Within PBEsol, BeMg$_{2}$Te$_{6}$Zn$_{3}$ [P3m1, #156] is found to have a cell volume V (Z = 1) of 343.6 Å³.

Pb4GeSn3 [P-43m] was studied in HSE06, where its volume of the unit cell (8 atoms) equals 293.6 Å³.

cubic perovskite BaF$_{3}$Li was studied in HSE06, where its unit cell volume (5 atoms) equals 63.90 Å³.

Within r2SCAN, Hg$_{2}$P$_{4}$SiSn [Ama2, #40] is found to have a cell volume V of 748.2 Å³ and a number of atoms in the cell of 32.

cubic TiS2 [Fd-3m] was studied in r2SCAN, where its conventional cell volume equals 943.9 Å³ and its number of formula units Z equals 16.

Within HSE06+D3, SnGeO3 [P-31c] is found to have a unit-cell volume of 284.0 Å³, a number of atoms in the cell of 20 and a volume per atom of 14.20 Å³.

P$_{2}$PtRb$_{2}$ [Cmcm, #63] was studied in LDA, where its cell volume equals 534.3 Å³ and its number of formula units Z equals 4.

Within r2SCAN, IrNV$_{2}$ [R$\bar{3}$m, #166] is found to have a cell volume (hexagonal axes, 12 atoms) of 135.0 Å³ and a volume per atom of 11.25 Å³.

Mn$_{4}$RhS$_{8}$ [C2/m, #12] was studied in r2SCAN, where its unit-cell volume (26 atoms) equals 456.0 Å³.

Ni$_{3}$SSe [R3, #146] was studied in PBE, where its conventional cell volume (hexagonal axes) equals 214.9 Å³ and its number of formula units Z equals 3.

CuLa$_{2}$Ni$_{4}$Pd$_{5}$ [Cmmm, #65] was studied in r2SCAN, where its cell volume V equals 393.6 Å³ and its number of atoms in the cell equals 24.

Within PBEsol, Cs$_{3}$K$_{3}$S$_{2}$Se$_{3}$Te [R3, #146] is found to have a unit-cell volume (hexagonal axes) of 1381 Å³, a number of atoms in the cell of 36 and a volume per atom of 38.35 Å³.

Pb2Hg2SeS3 [P3m1] was studied in PET-MAD-S 1.6 (machine-learned potential), where its unit cell volume equals 443.3 Å³ and its number of atoms in the cell equals 16.

Within r2SCAN, AlAs$_{4}$GaIn$_{2}$ [Pm, #6] is found to have a unit-cell volume (8 atoms) of 204.6 Å³.

Li$_{2}$SO$_{4}$·H$_{2}$O [P2$_{1}$, #4] was studied in r2SCAN, where its cell volume V (Z = 2) equals 204.8 Å³.

CaPd$_{2}$Zr [P4/mmm, #123] was studied in AM05, where its volume of the unit cell equals 80.39 Å³ and its number of formula units Z equals 1.

Within r²SCAN+rVV10, ErKTe$_{2}$ [R$\bar{3}$m, #166] is found to have a unit cell volume (hexagonal axes, 12 atoms) of 410.9 Å³.

AlCuLa [P$\bar{6}$2m, #189] was studied in r2SCAN, where its conventional cell volume equals 192.3 Å³, its number of formula units Z equals 3 and its volume per atom equals 21.37 Å³.

Within HSE06, Ba$_{6}$Hg$_{2}$In$_{3}$Zn [Immm, #71] is found to have a unit-cell volume (Z = 2) of 910.1 Å³.

Within r2SCAN, ReMn<sub>3</sub>C [No. 221] is found to have a cell volume V of 59.80 Å³, a number of atoms in the cell of 5 and a volume per atom of 11.96 Å³.

Within PET-OMat-S (machine-learned potential), ZnGa2GeN4 [I-42m] is found to have a unit cell volume of 187.7 Å³ and a number of atoms in the cell of 16.

Within PBEsol, Ge$_{3}$La$_{4}$O$_{2}$SnY$_{4}$ [Amm2, #38] is found to have a cell volume V (28 atoms) of 676.5 Å³.

Heusler AlNbRu$_{2}$ was studied in MACE-MPA-0 (machine-learned potential), where its unit cell volume equals 237.8 Å³ and its number of formula units Z equals 4.

Bi$_{2}$CsInSb$_{2}$ [Pnma, #62] was studied in r2SCAN, where its unit cell volume (Z = 4) equals 969.1 Å³.

As$_{2}$BaNa$_{4}$ [R$\bar{3}$m, #166] was studied in r²SCAN+rVV10, where its unit cell volume (hexagonal axes) equals 558.0 Å³ and its number of formula units Z equals 3.

BaSrPt2O6 [P-6m2] was studied in MACE-MPA-0 (machine-learned potential), where its conventional cell volume equals 154.5 Å³ and its number of formula units Z equals 1.

Within PBEsol, Ru5Ir [R32] is found to have a cell volume (hexagonal axes, Z = 3) of 241.8 Å³.

Within B3PW91, AsBaP$_{2}$ [P$\bar{1}$, #2] is found to have a cell volume V of 208.3 Å³ and a number of atoms in the cell of 8.

Within PBE, NbCrP [Pnma] is found to have a conventional cell volume of 163.6 Å³ and a number of formula units Z of 4.

AlSc$_{5}$Zn$_{4}$ [P4/mmm, #123] was studied in PET-OMat-S (machine-learned potential), where its conventional cell volume (Z = 1) equals 189.6 Å³.

Within HSE06, HfP$_{2}$Sc [P4/mmm, #123] is found to have a volume of the conventional unit cell of 72.32 Å³, a number of formula units Z of 1 and a volume per atom of 18.08 Å³.

SrAgSn3 [Cmcm] was studied in r2SCAN, where its unit cell volume equals 565.8 Å³ and its number of atoms in the cell equals 20.